DFT results

Ti5Ni4Ru (P4/mmm) was studied in r2SCAN, where its mean interband ε2 from 800 to 2500 nm equals 27.
Y3Ir2Si4 (C2/m) was studied in r2SCAN, where its mean interband ε2 from 800 to 2500 nm equals 29.